Computed values

Within r²SCAN+rVV10, BiGeSe4 (Pbcn) is found to have a unit cell volume (Z = 8) of 1331 Å³.